{"compound": "TaZrHfS₆", "space_group": "P3m1", "system": "at the lattice parameters of HfZrTaSe₆", "method": "rev-vdW-DF2", "density of states within about 0.2 eV of the Fermi level [states/eV per atom]": 0.323}
{"compound": "Mo3Rh2Co", "space_group": "P-6m2", "method": "LDA", "density of states within about 0.2 eV of the Fermi level [states/eV per atom]": 0.967, "spin polarisation near the Fermi level [%]": -6.17, "largest spin moment on one atom [μB]": 0.246}
{"compound": "InBa₂P₂", "space_group": "Cmc2₁", "method": "HSE06", "remark": "doubtful", "density of states within about 0.2 eV of the Fermi level [states/eV per atom]": 0.232}
{"compound": "Al₃ZnLa₂", "space_group": "R3̄m", "method": "HSE06", "density of states within about 0.2 eV of the Fermi level [states/eV per atom]": 0.487}